DFT results

- Ca2PI (R-3m, rhombohedral): HSE06 calculated electronic band gap 2.35 eV
- P6/mmm ThNi2(10-11) on I4/mmm Sr2ZnN2(110): r2SCAN+rVV10 (remark: this method failed a lab check: work of separation) ideal work of separation 1.71 J/m^2
- La2SbO2 (I4/mmm): r2SCAN lanthanum electric field gradient (V_zz) 5.00 ×10²¹ V/m², asymmetry parameter of the electric field gradient at La 0.00, abs(C_Q) for La 24.9 MHz, max. NQR freq. (La) 5.34 MHz, antimony electric field gradient (V_zz) -36.0 ×10²¹ V/m², asymmetry parameter of the electric field gradient at Sb 0.00
- MgS2O7 (P-1), interstitial O: HSE06 transition level ε(−2/−1) measured from the VBM 3.18 eV, transition level ε(−2/−1) measured down from the CBM 4.69 eV
- LiAuIn2 (Fm-3m): r2SCAN+rVV10 E_form -0.30 eV/atom
- Al1.5Ga0.5O3 (R-3c, rhombohedral), random alloy: r2SCAN E_form -2.99 eV/atom
- Sr2Mn2O5 (Pbam, orthorhombic): r2SCAN+U rigidity modulus 81.1 GPa, modulus of elasticity 199 GPa, Poisson's coefficient ν 0.23, density ρ 5.35 g/cm^3, B 119 GPa, A^U 0.18
- chalcopyrite CuBS2: PET-MAD-S 1.6+D3(BJ) (machine-learned potential) E_form -0.53 eV/atom